DFT results

hybrid DFT (HSE06) predicts that MoK₃Cl₆ [P2₁/c] has an optical permittivity ε_opt of 2.77, a real part of the refractive index of 1.66, a Δn of 0.018, an electronic zero-frequency reflectivity R(0) of 0.062 and an electronic polarisability of 23.9 Å³ per formula unit. As measured, it has a refractive index of 1.698 (least principal value, N'p).

r2SCAN+rVV10 predicts that NbRuO₅ [P2₁/c] has a maximum atomic magnetic moment μ_max of 1.26 Bohr magnetons, a μ0M of 0.00 T, a spin polarization ratio at the Fermi energy (absolute value) of 0.00 % and an energy of the lowest non-ferromagnetic order relative to the ferromagnetic state of -116 meV per magnetic atom.

r2SCAN + spin-orbit coupling gives holes in LaCa₂SbO₆ [P2₁/c] a Seebeck coefficient at 300 K and a carrier concentration of 1e+18 cm⁻³ of 645 μV/K, a Seebeck coefficient at 300 K and a carrier concentration of 1e+19 cm⁻³ of 448 μV/K, a Seebeck coefficient at 300 K and a carrier concentration of 1e+20 cm⁻³ of 261 μV/K and a Seebeck coefficient at 300 K and a carrier concentration of 1e+21 cm⁻³ of 117 μV/K.

hybrid DFT (HSE06) gives the (311) facet of Po [Pm-3m] (t_film = 6.0 Å) (remark: doubtful) a surface electron affinity of 4.72 eV.

hybrid DFT (HSE06) predicts that In₂GeTe [I-42d] has a computed smallest direct gap of 0.50 eV and a computed Eg (with SOC) of 0.31 eV.

hybrid DFT (HSE06) predicts that Ce on Zr's site in amorphous ZrO2 (mean over sites) (remark: this method failed its lab check; a learned potential made the glass; the carrier often lies away from the defect) has an ε(1+/0) − Ev of 0.81 eV and an Ec − ε(1+/0) of 4.40 eV.

DFT (r2SCAN) gives the (10-11) surface of In2Te3 [R-3c] (12.2 Å film) a surface electron affinity of 4.63 eV.

MS2 predicts that In2ZrH6 [P-3m1] (remark: doubtful: it includes the strain energy of another functional's geometry) has a ΔEf of 0.19 eV per atom.

hybrid DFT (HSE06) predicts that the Zn vacancy in brannerite-type V₂ZnO₆ [C2/m] has a PL FWHM (300 K, electron capture, initial charge +3) of 0.80 eV.

DFT (r2SCAN) predicts that Ga₅Sc [Cmmm] has a real part of the dielectric function at 633 nm of -26 and an imaginary part of the dielectric function at 633 nm of 40.

DFT (r2SCAN) predicts that La3Ge3Si [Imm2] has a shear modulus of 44.9 GPa, a Young's modulus E of 112 GPa, a Poisson's ratio of 0.24, a mass density of 6.24 g cm⁻³, a bulk modulus B of 72.6 GPa and an A^U of 0.67.

hybrid DFT (HSE06) predicts that olivine MgLiAsO₄ has an optical permittivity ε_opt of 2.79, a real part of the refractive index of 1.67, a Δn of 0.045, an electronic zero-frequency reflectivity R(0) of 0.063 and an electronic polarisability of 6.73 Å³ per formula unit.

DFT (r2SCAN) predicts that AuIrTa [Imm2] has a bare plasma frequency ωpl of 4.61 eV, an rms Fermi velocity ⟨v_F²⟩^(1/2) of 5.51 ×10⁵ m/s, a product of resistivity and mean free path of 13.3 ×10⁻¹⁶ Ω m², a plasma frequency along the direction where it is lowest of 2.64 eV, a highest plasma frequency ωp in any direction of 5.80 eV and a best-axis ρλ of 8.18 ×10⁻¹⁶ Ω m².

DFT (r2SCAN) gives Fe₂ScBP [I4mm] an average QTAIM atomic volume of Sc of 9.9 Å3, an average QTAIM atomic volume of Fe of 11.3 Å3, an average QTAIM atomic volume of B of 10.5 Å3 and an average QTAIM atomic volume of P of 17.2 Å3.

HISS predicts that RuNb₇ [Im-3m] (uniaxial [001] strain of +3%) has a mean atomic volume of 17.3 A^3/atom.

r2SCAN+D3(BJ) gives a sheet of Bi₂ZnF₁₂ [P-1] (layer count 2) a surface electron affinity of 7.99 eV.

r2SCAN+rVV10 gives Bi₂Zr [I4/mcm] a ρλ product along the least favorable axis of 75.1 ×10⁻¹⁶ Ω m².

hybrid DFT (HSE06) gives MgLu₂CeN₄ [Cmmm] a computed smallest direct gap of 1.89 eV.

DFT (r2SCAN) gives AgVSb [P4/nmm] a bare plasma frequency ωpl of 3.48 eV, an rms Fermi velocity ⟨v_F²⟩^(1/2) of 4.63 ×10⁵ m/s, a product of resistivity and mean free path of 21.9 ×10⁻¹⁶ Ω m², a plasma frequency along the direction where it is lowest of 0.85 eV, a highest plasma frequency ωp in any direction of 4.22 eV and a best-axis ρλ of 15.0 ×10⁻¹⁶ Ω m².

DFT-PBEsol predicts that Al₃MnY₃SiGe [P-6] has a transverse elastic wave velocity in the polycrystal of 3.829 km/s and a Debye characteristic temperature from elastic data of 472.6 K.

DFT (r2SCAN) gives Bi₂SnTi₆ [P-62m] a dNN(Ti–Sn) of 2.65 Å and a dNN(Ti–Bi) of 2.79 Å.

r2SCAN+rVV10 gives antarcticite (CaCl₂·6H₂O) an average second-order on-site IFC of Ca atoms of 121 N/m, an average second-order on-site IFC of O atoms of 568 N/m, an average second-order on-site IFC of H atoms of 269 N/m and an average second-order on-site IFC of Cl atoms of 46 N/m.

r2SCAN+rVV10 with HSE06 band edges predicts that W replacing Ta in PdTa₂S₆ [C2/m] has an unpaired-electron count n_unp at a net charge of +1 of 0.00 and an unpaired-electron count n_unp at a net charge of 0 of 1.

r2SCAN+rVV10 predicts that Er₂HoNa₃Te₆ [C2/m] has a ΔEf of -1.55 eV per atom.

DFT (r2SCAN) predicts that Zn4InGaO7 [P63/mmc] has a u_rms,∥c(O, 298 K) of 0.081 Å and a √⟨u_⊥c²⟩ of O at 298 K of 0.078 Å.

r2SCAN+rVV10 gives glassy Hf₀.₆Y₀.₂₇Al₀.₁₃O₁.₈ (remark: a learned potential made the glass) a ρ of 7.584 g cm⁻³, an elastic modulus of 139.613 GPa, an average cation CN of 6.067, an average nearest-neighbor bond length of 2.129 Å and a formation energy per atom of -3.718 eV per atom.

r2SCAN+rVV10 gives Rb₃TeBr [Pnma] an average QTAIM atomic volume of Rb of 31.2 Å3, an average QTAIM atomic volume of Te of 68.3 Å3 and an average QTAIM atomic volume of Br of 44.8 Å3.

r2SCAN+rVV10 gives Ba4TiAs4 [P-43n] a second-order elastic constant C11 of 76.6 GPa, a second-order elastic constant C12 of 24.5 GPa and a second-order elastic constant C44 of 15.5 GPa.

DFT (r2SCAN) gives Rh5BeGa4 [P4/mmm] a per-atom electron population of the occupied Rh(4d) states of 8.4, a normalized first moment of the occupied Rh 4d projected density of states about EF of -3.08 eV, a per-atom electron population of the occupied Ga(4s) states of 0.9, a normalized first moment of the occupied Ga 4s projected density of states about EF of -8.26 eV, a per-atom electron population of the occupied Ga(4p) states of 2.0 and a normalized first moment of the occupied Ga 4p projected density of states about EF of -4.87 eV.

DFT (r2SCAN) gives ZnSrOTe [Pnma] a DOS effective mass md* of the conduction band of 0.23 m0, an effective density of states in the conduction band at 300 K of 2.8e+18 per cm³, a ΔE to next CB of 0.69 eV, a hole effective mass of 0.45 m0, a hole density-of-states effective mass of 0.77 m0 and an effective DOS Nv (T = 300 K) of 1.7e+19 per cm³.

PET-OMat-S (machine-learned potential) gives InCdCrF₆ [P312] (fixed MoCdInF₆ cell) a lowest ω_opt(Γ) (< 0 if imaginary) of 36.58 cm^-1.

hybrid DFT (HSE06) gives the (0001) facet of SnBi₄Te₇ [P-3m1] (outermost layer Te, subsurface Bi, Te and Bi, from the bulk band edges) a surface electron affinity of 4.39 eV.